| Formula | Symmetry | Method | Remark | me* [m0] |
|---|---|---|---|---|
| monoclinic Br6InK2Pu | P21/c, No. 14 | r²SCAN+rVV10 | - | 15.00 |
| monoclinic Bi2MoO10Te2 | C2/c, No. 15 | r²SCAN+rVV10 | - | 1.80 |
| monoclinic Nd4O9Sr3 | Cc, No. 9 | HSE06 with spin-orbit coupling where it matters, over all directions | without spin-orbit coupling | 1.71 |
| Ba3MgGeN4 | Pnna | r²SCAN | - | 0.46 |
| hexagonal AlO7ScZn4 | P63/mmc, No. 194 | GGA-PBEsol | - | 0.28 |
| tetragonal Ba2F2O2Zn | I4/mmm, No. 139 | r²SCAN | - | 0.48 |
| rhombohedral I6Li2Te | R-3, No. 148 | TASK | doubtful | 2.72 |
| YInN2 | P3m1 | GGA-PBEsol | - | 0.12 |
| C8H24As6BiN2RbS12 | R-3 | r²SCAN+rVV10 | - | 0.69 |
| rhombohedral Al2BN4Sc | R3m, No. 160 | rev-vdW-DF2 | - | 2.98 |
| triclinic AuCuF5 | P-1, No. 2 | r²SCAN | - | 2.50 |
| beta-Cs2I4O11 | - | r²SCAN | - | 2.40 |